{"compound": "V₃Ru₅", "space_group": "Cmmm", "method": "r²SCAN", "remark": "metallic, and in good metals electrons carry most of the heat", "bulk over shear modulus": 2.41, "longitudinal sound speed [km/s]": 6.56, "transverse sound speed [km/s]": 3.39, "mean sound speed [km/s]": 3.80, "Debye temperature [K]": 475, "minimum lattice thermal conductivity [W/(m K)]": 1.3}
{"compound": "Nb₂Co₃Ge", "space_group": "P6₃/mmc", "method": "r²SCAN", "remark": "metallic, and in good metals electrons carry most of the heat", "bulk over shear modulus": 2.07, "longitudinal sound speed [km/s]": 6.06, "transverse sound speed [km/s]": 3.29, "mean sound speed [km/s]": 3.67, "Debye temperature [K]": 457, "minimum lattice thermal conductivity [W/(m K)]": 1.2}
{"compound": "BiGaO₃", "space_group": "R3̄", "method": "r2SCAN+rVV10", "bulk over shear modulus": 1.53, "longitudinal sound speed [km/s]": 3.58, "transverse sound speed [km/s]": 2.11, "mean sound speed [km/s]": 2.34, "Debye temperature [K]": 286, "minimum lattice thermal conductivity [W/(m K)]": 0.73}
{"compound": "CsPO2N2H4", "space_group": "P43212", "method": "r²SCAN", "bulk over shear modulus": 1.84, "longitudinal sound speed [km/s]": 3.53, "transverse sound speed [km/s]": 1.98, "mean sound speed [km/s]": 2.20, "Debye temperature [K]": 286, "minimum lattice thermal conductivity [W/(m K)]": 0.79}